Calculated properties

With r2SCAN + spin-orbit coupling, we obtain for orthorhombic MgScInS$_{4}$ in Imma a SOC-induced split-off energy of the valence band of 0.088 eV, a SOC-induced valence-band spin splitting of 0.00 meV, a coefficient α of the SOC-induced valence-band spin splitting of 0.00 eV Å, a conduction-electron spin splitting of 0.00 meV and a conduction band spin splitting parameter α$_{c}$ of 0.00 eV Å.
With r2SCAN + spin-orbit coupling, we obtain for cubic SrZn$_{3}$Ti$_{4}$O$_{12}$ in Im-3 a SOC-induced split-off energy of the valence band of 0.015 eV, a SOC-induced valence-band spin splitting of 0.00 meV, a coefficient α of the SOC-induced valence-band spin splitting of 0.00 eV Å, a conduction-electron spin splitting of 0.00 meV and a conduction band spin splitting parameter α$_{c}$ of 0.00 eV Å.
With r2SCAN + spin-orbit coupling, we obtain for BaSr5S6 in C2/m a SOC-induced split-off energy of the valence band of 0.11 eV, a SOC-induced valence-band spin splitting of 0.00 meV, a coefficient α of the SOC-induced valence-band spin splitting of 0.00 eV Å, a conduction-electron spin splitting of 0.00 meV and a conduction band spin splitting parameter α$_{c}$ of 0.00 eV Å.
Calculations on RbSrCoH6 in F-43m with r2SCAN + spin-orbit coupling yield a SOC-induced split-off energy of the valence band of 0.089 eV, a SOC-induced valence-band spin splitting of 0.00 meV and a conduction-electron spin splitting of 0.00 meV.
With r2SCAN + spin-orbit coupling, we obtain for rock-salt BaPo a SOC-induced split-off energy of the valence band of 2.50 eV, a SOC-induced valence-band spin splitting of 0.00 meV, a coefficient α of the SOC-induced valence-band spin splitting of 0.00 eV Å, a conduction-electron spin splitting of 0.00 meV and a conduction band spin splitting parameter α$_{c}$ of 0.00 eV Å.
With r2SCAN + spin-orbit coupling, we obtain for cubic NaBa$_{4}$Sb$_{3}$O$_{12}$ in Im-3m a SOC-induced split-off energy of the valence band of 0.019 eV, a SOC-induced valence-band spin splitting of 0.00 meV, a coefficient α of the SOC-induced valence-band spin splitting of 0.00 eV Å, a conduction-electron spin splitting of 0.00 meV and a conduction band spin splitting parameter α$_{c}$ of 0.00 eV Å.
Calculations on tetragonal MgSnSb$_{2}$ in I-42d with r2SCAN + spin-orbit coupling yield a SOC-induced split-off energy of the valence band of 0.65 eV, a SOC-induced valence-band spin splitting of 1 meV, a coefficient α of the SOC-induced valence-band spin splitting of 0.17 eV Å, a conduction-electron spin splitting of 1 meV and a conduction band spin splitting parameter α$_{c}$ of 0.25 eV Å.
With r2SCAN + spin-orbit coupling, we obtain for Rb3VTeSe3 in R3m a SOC-induced split-off energy of the valence band of 0.26 eV, a SOC-induced valence-band spin splitting of 0.00 meV and a conduction-electron spin splitting of 0.00 meV.